DFT results

We ran HSE on Li4BiMnO6 [#5] and found that its highest Mn on-site moment magnitude within atom-centered spheres is 3.32 μB.